Calculated properties

With r2SCAN, we obtain for BaPd2In2 (space group I4/mmm) a bare Drude plasma energy of 4.29 eV, a lowest of the three principal unscreened plasma energies of 1.89 eV, a position of the lowest plasmon resonance of 10.09 eV, a negative of the ratio of the real to the imaginary part of the permittivity at 633 nm of 1.1, a solar absorptance at zero transmittance of 33 % and a daylight transmittance of a 10 nm film of 47 %.

With r2SCAN, we obtain for Ga4Zn5Mg2 (space group Immm, #71) a bare Drude plasma energy of 5.12 eV, a position of the lowest plasmon resonance of 13.00 eV, a negative of the ratio of the real to the imaginary part of the permittivity at 633 nm of 0.57, a solar absorptance at zero transmittance of 24 %, a daylight transmittance of a 10 nm film of 9 % and a width of the energy range where the principal components of Re ε differ in sign of 0.00 eV.

With r2SCAN, we obtain for Sc6Si2PSe3 (space group C2/m, #12) a bare Drude plasma energy of 3.28 eV, a lowest of the three principal unscreened plasma energies of 3.00 eV, a position of the lowest plasmon resonance of 17.58 eV, a solar absorptance at zero transmittance of 59 %, a daylight transmittance of a 10 nm film of 39 % and a width of the energy range where the principal components of Re ε differ in sign of 0.00 eV.

Calculations on CuRh4Ge2 (space group R-3m, #166) with r2SCAN yield a bare Drude plasma energy of 5.65 eV, a lowest of the three principal unscreened plasma energies of 5.34 eV, a position of the lowest plasmon resonance of 20.32 eV, a negative of the ratio of the real to the imaginary part of the permittivity at 633 nm of 0.06, a solar absorptance at zero transmittance of 39 % and a daylight transmittance of a 10 nm film of 27 %.

With r2SCAN, we obtain for Sc3SeS3 (space group I4132, #214) a bare Drude plasma energy of 2.61 eV, a position of the lowest plasmon resonance of 1.15 eV, an optical transparency window width ΔE above the plasmon of 0.62 eV, a solar absorptance at zero transmittance of 71 %, a daylight transmittance of a 10 nm film of 80 % and a mean imaginary dielectric constant ε₂ due to interband transitions at wavelengths of 800 to 2500 nm of 1.6.

Calculations on Ni2ScYSi4 (space group Amm2, #38) with r2SCAN yield a bare Drude plasma energy of 4.70 eV, a lowest of the three principal unscreened plasma energies of 3.95 eV, a position of the lowest plasmon resonance of 17.39 eV, a solar absorptance at zero transmittance of 46 %, a daylight transmittance of a 10 nm film of 24 % and a width of the energy range where the principal components of Re ε differ in sign of 0.00 eV.

Calculations on V3Ta2B2 (space group C2/m, #12) with r2SCAN yield a bare Drude plasma energy of 4.33 eV, a lowest of the three principal unscreened plasma energies of 3.37 eV, a position of the lowest plasmon resonance of 22.68 eV, a solar absorptance at zero transmittance of 43 %, a daylight transmittance of a 10 nm film of 21 % and a width of the energy range where the principal components of Re ε differ in sign of 0.00 eV.

With r2SCAN, we obtain for Nb2InC MAX phase (space group P63/mmc) a bare Drude plasma energy of 4.24 eV, a lowest of the three principal unscreened plasma energies of 3.18 eV, a position of the lowest plasmon resonance of 17.50 eV, a solar absorptance at zero transmittance of 48 %, a daylight transmittance of a 10 nm film of 24 % and a width of the energy range where the principal components of Re ε differ in sign of 0.00 eV.

Calculations on Pd4La2GeAs3 (space group P-4m2, #115) with r2SCAN yield a bare Drude plasma energy of 3.70 eV, a lowest of the three principal unscreened plasma energies of 2.64 eV, a position of the lowest plasmon resonance of 13.07 eV, a solar absorptance at zero transmittance of 46 %, a daylight transmittance of a 10 nm film of 31 % and a width of the energy range where the principal components of Re ε differ in sign of 0.00 eV.

With r2SCAN, we obtain for CaAg3 (space group R-3m) a bare Drude plasma energy of 4.89 eV, a lowest of the three principal unscreened plasma energies of 4.76 eV, a position of the lowest plasmon resonance of 8.66 eV, a negative of the ratio of the real to the imaginary part of the permittivity at 633 nm of 3.1, a solar absorptance at zero transmittance of 17 % and a daylight transmittance of a 10 nm film of 54 %.

With r2SCAN, we obtain for low-temperature phase manganese bismuthide (space group P63/mmc, #194) a bare Drude plasma energy of 5.33 eV, a lowest of the three principal unscreened plasma energies of 5.26 eV, a position of the lowest plasmon resonance of 14.58 eV, a negative of the ratio of the real to the imaginary part of the permittivity at 633 nm of 0.01, a solar absorptance at zero transmittance of 40 % and a daylight transmittance of a 10 nm film of 27 %.

With r2SCAN, we obtain for AgInSn (space group Cm) a bare Drude plasma energy of 5.48 eV, a lowest of the three principal unscreened plasma energies of 4.27 eV, a position of the lowest plasmon resonance of 11.62 eV, a negative of the ratio of the real to the imaginary part of the permittivity at 633 nm of 0.80, a solar absorptance at zero transmittance of 25 % and a daylight transmittance of a 10 nm film of 15 %.